[PET-OMat-S+D3(BJ) (machine-learned potential)] Cd2PI (R3m): cell volume V (hexagonal axes) = 374.4 Å³, number of formula units Z = 3
[r2SCAN+rVV10] C24H28B2CaN16O2 (P-1): unit cell volume (73 atoms) = 738.0 Å³, volume per atom = 10.11 Å³
[r2SCAN+U] triclinic Co1 O8 S2 Sn1 (P-1): volume of the unit cell = 156.6 Å³, number of formula units Z = 1
[DFT-r2SCAN] cubic Hg1 Te4 Zn3 (P-43m): volume of the conventional unit cell = 241.4 Å³, number of formula units Z = 1
[DFT-r2SCAN] CsAuHg (Cmcm): conventional cell volume = 451.1 Å³, number of formula units Z = 4
[DFT-HSE06] orthorhombic S1 Te2 Zn3 (C222): conventional cell volume = 279.1 Å³, number of formula units Z = 2
[r2SCAN+rVV10] rhombohedral Hf4 S8 Tl1 (R-3m): volume of the conventional unit cell (hexagonal axes) = 1034 Å³, number of atoms in the cell = 39
[DFT-HSE06] tetragonal Cu2 F3 K1 S2 Si1 (P-4): unit-cell volume = 408.8 Å³, number of formula units Z = 2, volume per atom = 22.71 Å³